Cs2HgSe2 (Pbam) by r2SCAN+rVV10 -> cV(298 K) 0.196 J/(g K)
La₂Zr₂O₅S₂ (I4/mmm) by r2SCAN -> cV(298 K) 0.380 J/(g K)
SrMg2(PO4)2 (P-3) by r2SCAN -> cV(298 K) 0.659 J/(g K)
Cu₂CoSnS₄ (copper cobalt tin sulfide) (I4̄2m) by r2SCAN -> cV(298 K) 0.418 J/(g K)
MnVF₄ (manganese vanadium fluoride) (Cmmm) by r2SCAN+U -> cV(298 K) 0.706 J/(g K)
β-CaAlF₅ by r2SCAN -> cV(298 K) 0.859 J/(g K)
Mg₂Ga₂Se₄S (P3̄m1) by r2SCAN+rVV10 -> cV(298 K) 0.390 J/(g K)
K₃SmGa₃B₁₂S₁₂I (P6₃22) by r2SCAN -> cV(298 K) 0.510 J/(g K)